Calculated properties

DFT (PBEsol) gives InGaO3 (space group Pcca) (on the lattice of BiGaO3) a lowest optical phonon at the zone centre (negative if imaginary) of -88.87 cm⁻¹.
MACE-MPA-0 (machine-learned potential) gives Li3VSe2Te2 (space group Cmm2) a lowest optical phonon at the zone centre (negative if imaginary) of 43.60 cm⁻¹.
AM05 predicts that tetragonal RuPt (space group P4/mmm, no. 123) has a lowest optical phonon at the zone centre (negative if imaginary) of 163.7 cm⁻¹.
SevenNet-0 (machine-learned potential) predicts that monoclinic BaBiO3 (space group C2/m) has a lowest optical phonon at the zone centre (negative if imaginary) of 42.63 cm⁻¹.